First-principles data

Cd2MgO4Zn (space group Pm); LAK; calculated smallest direct gap: 1.155 eV
CdO8Sc4Zn (space group F-43m); HSE; calculated smallest direct gap: 4.750 eV
AlInN2 (space group P3m1), +1.5% biaxial strain in the (0001) plane; PW91; calculated smallest direct gap: 1.115 eV; vs experimental value: Al0.5In0.5N (alloy, wurtzite, P63mc): optical gap 2.56 eV (film, sputtered on sapphire, degenerate n-type 10^20-10^21 cm-3, Burstein-Moss shifted)
CsAu (space group Pm-3m), +2.4% biaxial strain in the (110) plane, other dimensions held; GGA-PBEsol; calculated smallest direct gap: 1.403 eV
Al3As2Sb (space group I-4m2); r²SCAN; calculated smallest direct gap: 1.623 eV
rock salt strontium monoselenide; GW (G₀W₀@PBEsol); calculated smallest direct gap: 4.059 eV; vs experimental value: smallest direct gap 4.47 eV (NaCl type, single crystal, 2 K, direct gap at X point)
β-ruthenium tetraphosphide(001), 18.6 Å film; GGA-PBEsol; calculated smallest direct gap: 0.435 eV; vs experimental value: bulk RuP4 (h, triclinic, P-1): band gap 0.64 eV (powder, 400 to 550 K, thermal gap, twice the resistivity activation energy, resistivity vs temperature)
CuAu-ordered AlGaN2; GW (G₀W₀@PBE); calculated smallest direct gap: 4.310 eV
GeO8Si2Ti (space group P-1), on the lattice of SnSi2GeO8; r²SCAN; calculated smallest direct gap: 2.035 eV
GaInSe2 (space group P6_3mc); HSEsol; calculated smallest direct gap: 1.123 eV
rock salt barium monosulfide, +1.5% biaxial strain in the (111) plane, other dimensions held; GGA-PBE; calculated smallest direct gap: 2.562 eV; vs experimental value: unstrained BaS (NaCl type, Fm-3m): smallest direct gap 3.94 eV (single crystal, 2 K, direct gap at X point)
TiNiSn (titanium nickel stannide) (space group F-43m), on the lattice of HfNiSn; GGA-PBE; calculated smallest direct gap: 1.066 eV
Zn2SSe (space group R3m), (11-20) surface, 3.9 Å film; HSE06@PBE; calculated smallest direct gap: 3.648 eV
GaN3Sc2 (space group Immm); HSEsol; calculated smallest direct gap: 2.808 eV
C (carbon) (space group Fd-3m); HSE06@PBE; calculated smallest direct gap: 6.958 eV; vs experimental value: smallest direct gap 7.3 eV (diamond, 298 K)
BiSbSeTe2, free-standing 2D crystal, two layers, turned 180°, Te over Te; PBE+D3; calculated smallest direct gap: 0.781 eV